Simulation summary

When amorphous Sn41Zn39Ga20 oxide is calculated with r²SCAN+rVV10 (remark: a learned potential made the glass), the specific heat capacity in the harmonic approximation at 100 K is 0.187 kJ/(kg K), the specific heat capacity in the harmonic approximation at 150 K is 0.274 kJ/(kg K), the specific heat capacity in the harmonic approximation at 200 K is 0.341 kJ/(kg K), the specific heat capacity in the harmonic approximation at 250 K is 0.391 kJ/(kg K), the specific heat capacity in the harmonic approximation at room temperature is 0.428 kJ/(kg K) and the specific heat capacity in the harmonic approximation at 400 K is 0.474 kJ/(kg K).

When a-Y<sub>2</sub>O<sub>3</sub>-ZnO-SiO<sub>2</sub> (32.1 mol% SiO<sub>2</sub> and 23.5 mol% Y<sub>2</sub>O<sub>3</sub>, balance ZnO) is calculated with r²SCAN+rVV10 (remark: a learned potential made the glass), the specific heat capacity in the harmonic approximation at 500 K is 0.608 kJ/(kg K) and the specific heat capacity in the harmonic approximation at 600 K is 0.631 kJ/(kg K).

When amorphous GeO<sub>2</sub>/Ga<sub>2</sub>O<sub>3</sub>-doped SnO<sub>2</sub> (16.1 mol% GeO<sub>2</sub> and 7.5 mol% Ga<sub>2</sub>O<sub>3</sub>) is calculated with r²SCAN+rVV10 (remark: a learned potential made the glass), the specific heat capacity in the harmonic approximation at 100 K is 0.165 kJ/(kg K), the specific heat capacity in the harmonic approximation at 150 K is 0.248 kJ/(kg K), the specific heat capacity in the harmonic approximation at 200 K is 0.313 kJ/(kg K), the specific heat capacity in the harmonic approximation at 250 K is 0.362 kJ/(kg K), the specific heat capacity in the harmonic approximation at room temperature is 0.399 kJ/(kg K) and the specific heat capacity in the harmonic approximation at 400 K is 0.448 kJ/(kg K).

When a-TiO<sub>2</sub>-SiO<sub>2</sub>-Nb<sub>2</sub>O<sub>5</sub> (34.8 mol% SiO<sub>2</sub> and 12.4 mol% Nb<sub>2</sub>O<sub>5</sub>, balance TiO<sub>2</sub>) is calculated with r²SCAN+rVV10 (remark: a learned potential made the glass), the specific heat capacity in the harmonic approximation at 500 K is 0.771 kJ/(kg K) and the specific heat capacity in the harmonic approximation at 600 K is 0.807 kJ/(kg K).

We ran r2SCAN on Fe<sub>45</sub>B<sub>30</sub>Co<sub>25</sub> amorphous alloy (remark: a learned potential made the glass) and found that its specific heat capacity in the harmonic approximation at 100 K is 0.224 kJ/(kg K), its specific heat capacity in the harmonic approximation at 150 K is 0.332 kJ/(kg K), its specific heat capacity in the harmonic approximation at 200 K is 0.401 kJ/(kg K), its specific heat capacity in the harmonic approximation at 250 K is 0.447 kJ/(kg K), its specific heat capacity in the harmonic approximation at room temperature is 0.478 kJ/(kg K) and its specific heat capacity in the harmonic approximation at 400 K is 0.515 kJ/(kg K).

We ran r²SCAN+rVV10 on amorphous SiO<sub>2</sub>/Y<sub>2</sub>O<sub>3</sub>-doped HfO<sub>2</sub> (11 mol% SiO<sub>2</sub> and 10.5 mol% Y<sub>2</sub>O<sub>3</sub>) (remark: a learned potential made the glass) and found that its specific heat capacity in the harmonic approximation at 100 K is 0.128 kJ/(kg K), its specific heat capacity in the harmonic approximation at 150 K is 0.191 kJ/(kg K), its specific heat capacity in the harmonic approximation at 200 K is 0.241 kJ/(kg K), its specific heat capacity in the harmonic approximation at 250 K is 0.278 kJ/(kg K), its specific heat capacity in the harmonic approximation at room temperature is 0.306 kJ/(kg K) and its specific heat capacity in the harmonic approximation at 400 K is 0.342 kJ/(kg K).

We ran r²SCAN+rVV10 on a-B<sub>2</sub>O<sub>3</sub>-SiO<sub>2</sub>-CaO (31.9 mol% SiO<sub>2</sub> and 29.2 mol% CaO, balance B<sub>2</sub>O<sub>3</sub>) (remark: a learned potential made the glass; the cells have voids) and found that its specific heat capacity in the harmonic approximation at 100 K is 0.314 kJ/(kg K), its specific heat capacity in the harmonic approximation at 150 K is 0.468 kJ/(kg K), its specific heat capacity in the harmonic approximation at 200 K is 0.598 kJ/(kg K), its specific heat capacity in the harmonic approximation at 250 K is 0.708 kJ/(kg K), its specific heat capacity in the harmonic approximation at room temperature is 0.802 kJ/(kg K) and its specific heat capacity in the harmonic approximation at 400 K is 0.951 kJ/(kg K).

We ran r²SCAN+rVV10 on a-SnO<sub>2</sub>-ZnO-Ga<sub>2</sub>O<sub>3</sub> (41.4 mol% ZnO and 14.9 mol% Ga<sub>2</sub>O<sub>3</sub>, balance SnO<sub>2</sub>) (remark: a learned potential made the glass) and found that its specific heat capacity in the harmonic approximation at 500 K is 0.506 kJ/(kg K) and its specific heat capacity in the harmonic approximation at 600 K is 0.522 kJ/(kg K).

We ran r²SCAN+rVV10 on amorphous Si90Zr10 oxynitride with 42% N (remark: a learned potential made the glass) and found that its specific heat capacity in the harmonic approximation at 500 K is 0.872 kJ/(kg K) and its specific heat capacity in the harmonic approximation at 600 K is 0.931 kJ/(kg K).

When a-Ge<sub>43</sub>Se<sub>36</sub>Te<sub>21</sub> is calculated with r²SCAN+rVV10 (remark: a learned potential made the glass), the specific heat capacity in the harmonic approximation at 500 K is 0.284 kJ/(kg K) and the specific heat capacity in the harmonic approximation at 600 K is 0.285 kJ/(kg K).

We ran r²SCAN+rVV10 on amorphous Ta68Al32 oxide (remark: a learned potential made the glass) and found that its specific heat capacity in the harmonic approximation at 500 K is 0.411 kJ/(kg K) and its specific heat capacity in the harmonic approximation at 600 K is 0.428 kJ/(kg K).

We ran r²SCAN+rVV10 on a-S<sub>85</sub>Sn<sub>10</sub>Si<sub>5</sub> (remark: a learned potential made the glass) and found that its specific heat capacity in the harmonic approximation at 100 K is 0.321 kJ/(kg K), its specific heat capacity in the harmonic approximation at 150 K is 0.413 kJ/(kg K), its specific heat capacity in the harmonic approximation at 200 K is 0.474 kJ/(kg K), its specific heat capacity in the harmonic approximation at 250 K is 0.513 kJ/(kg K), its specific heat capacity in the harmonic approximation at room temperature is 0.539 kJ/(kg K) and its specific heat capacity in the harmonic approximation at 400 K is 0.569 kJ/(kg K).

We ran r2SCAN on Co<sub>89</sub>Hf<sub>11</sub> amorphous alloy (remark: a learned potential made the glass; some cells are partly ordered) and found that its specific heat capacity in the harmonic approximation at 100 K is 0.203 kJ/(kg K), its specific heat capacity in the harmonic approximation at 150 K is 0.265 kJ/(kg K), its specific heat capacity in the harmonic approximation at 200 K is 0.295 kJ/(kg K), its specific heat capacity in the harmonic approximation at 250 K is 0.312 kJ/(kg K), its specific heat capacity in the harmonic approximation at room temperature is 0.321 kJ/(kg K) and its specific heat capacity in the harmonic approximation at 400 K is 0.332 kJ/(kg K).

We ran r²SCAN+rVV10 on amorphous Zr85La15 oxynitride with 20% N (remark: a learned potential made the glass) and found that its specific heat capacity in the harmonic approximation at 100 K is 0.172 kJ/(kg K), its specific heat capacity in the harmonic approximation at 150 K is 0.264 kJ/(kg K), its specific heat capacity in the harmonic approximation at 200 K is 0.334 kJ/(kg K), its specific heat capacity in the harmonic approximation at 250 K is 0.385 kJ/(kg K), its specific heat capacity in the harmonic approximation at room temperature is 0.422 kJ/(kg K) and its specific heat capacity in the harmonic approximation at 400 K is 0.467 kJ/(kg K).

We ran r²SCAN+rVV10 on a-Sb<sub>59</sub>Se<sub>41</sub> (remark: a learned potential made the glass) and found that its specific heat capacity in the harmonic approximation at 100 K is 0.190 kJ/(kg K), its specific heat capacity in the harmonic approximation at 150 K is 0.214 kJ/(kg K), its specific heat capacity in the harmonic approximation at 200 K is 0.224 kJ/(kg K), its specific heat capacity in the harmonic approximation at 250 K is 0.229 kJ/(kg K), its specific heat capacity in the harmonic approximation at room temperature is 0.232 kJ/(kg K) and its specific heat capacity in the harmonic approximation at 400 K is 0.235 kJ/(kg K).

When Fe<sub>56</sub>Co<sub>20</sub>B<sub>16</sub>Si<sub>8</sub> amorphous alloy is calculated with r2SCAN (remark: a learned potential made the glass), the specific heat capacity in the harmonic approximation at 500 K is 0.500 kJ/(kg K) and the specific heat capacity in the harmonic approximation at 600 K is 0.509 kJ/(kg K).